crystal; symmetry; theory; result
MoW2Si6; C222, orthorhombic; GGA-PBEsol; "conventional cell volume (18 atoms) 239.9 Å³; volume per atom 13.33 Å³"
Pt4Zr2HfGe4; Immm, orthorhombic; r2SCAN meta-GGA; "unit cell volume (Z = 2) 377.2 Å³; volume per atom 17.15 Å³"
Pt6PdRh2; C2/m, monoclinic; r2SCAN meta-GGA; "volume of the conventional unit cell 272.0 Å³; number of atoms in the cell 18"
ordered Ta0.5Nb1.5Sn; Amm2, orthorhombic; SCAN+rVV10; cell volume V (12 atoms) 225.5 Å³
ZrScN; P-6m2, hexagonal; r2SCAN meta-GGA; unit cell volume (Z = 2) 95.51 Å³
AgGeF3; P21/c, monoclinic; r2SCAN meta-GGA; unit cell volume (Z = 4) 309.8 Å³
W2SiS6; Aem2, orthorhombic; r2SCAN+rVV10; conventional cell volume (Z = 4) 821.5 Å³
AlSrO2F; P1, triclinic; r2SCAN meta-GGA; "conventional cell volume (Z = 8) 574.0 Å³; volume per atom 14.35 Å³"
Pb4SSeTe2; P2/m, monoclinic; PET-OMat-S (machine-learned potential); "unit-cell volume 255.0 Å³; number of formula units Z 1"
Cs6OS2; P-3m1, trigonal; PBEsol+D3(BJ); "unit cell volume 296.8 Å³; number of formula units Z 1"
AlFrBr4; Pnma, orthorhombic; r2SCAN+rVV10; "unit cell volume (24 atoms) 896.6 Å³; volume per atom 37.36 Å³"
HfKTe2; R3m, rhombohedral; r2SCAN meta-GGA; unit cell volume (hexagonal axes, Z = 3) 373.9 Å³